DFT results

SnY2CaO6 (space group R3, no. 146); r2SCAN (remark: signs depend on the cell's orientation); piezoelectric strain coefficient (d11): -1.0 pC/N; piezoelectric strain coefficient (d14): 0.4 pC/N; piezoelectric strain coefficient (d15): -0.5 pC/N; piezoelectric strain coefficient (d22): 0.3 pC/N; piezoelectric strain coefficient (d31): -0.1 pC/N; piezoelectric strain coefficient (d33): -4.4 pC/N
TiBaTeO6 (space group P312, no. 149); r2SCAN (remark: signs depend on the cell's orientation); piezoelectric strain coefficient (d14): -0.3 pC/N; piezoelectric strain coefficient (d22): -0.8 pC/N
GaInZnTe2Se2 (space group P1, no. 1); r2SCAN+rVV10 and r2SCAN (remark: signs depend on the cell's orientation); piezoelectric strain coefficient (d31): -1.7 pC/N; piezoelectric strain coefficient (d32): 1.6 pC/N; piezoelectric strain coefficient (d33): 0.0 pC/N; piezoelectric strain coefficient (d34): 0.7 pC/N; piezoelectric strain coefficient (d35): -1.3 pC/N; piezoelectric strain coefficient (d36): 6.5 pC/N
FeBi2CaO6 (space group R3, no. 146); r2SCAN+U and HSE06 (remark: signs depend on the cell's orientation); piezoelectric strain coefficient (d11): -17.3 pC/N; piezoelectric strain coefficient (d14): -21.9 pC/N; piezoelectric strain coefficient (d15): -18.9 pC/N; piezoelectric strain coefficient (d22): -7.8 pC/N; piezoelectric strain coefficient (d31): -6.2 pC/N; piezoelectric strain coefficient (d33): 1.2 pC/N
YFe(AsO4)2 (space group I-4m2); r2SCAN+U and HSE06 (remark: signs depend on the cell's orientation); piezoelectric strain coefficient (d15): 13.4 pC/N; piezoelectric strain coefficient (d31): -0.2 pC/N
half-Heusler NiDySb; r2SCAN (remark: signs depend on the cell's orientation); piezoelectric strain coefficient (d14): 6.6 pC/N
ZnCd3S4 (space group P-43m, no. 215); r2SCAN (remark: signs depend on the cell's orientation); piezoelectric strain coefficient (d14): 8.9 pC/N
Ag2O3 (space group Fdd2, no. 43); r2SCAN (remark: signs depend on the cell's orientation); piezoelectric strain coefficient (d15): 8.6 pC/N; piezoelectric strain coefficient (d24): -0.6 pC/N; piezoelectric strain coefficient (d31): 2.2 pC/N; piezoelectric strain coefficient (d32): 1.2 pC/N; piezoelectric strain coefficient (d33): -2.2 pC/N
BiGaPt2Zr2 (space group I-42d, no. 122); r2SCAN (remark: signs depend on the cell's orientation); piezoelectric strain coefficient (d14): -1.3 pC/N; piezoelectric strain coefficient (d36): -0.2 pC/N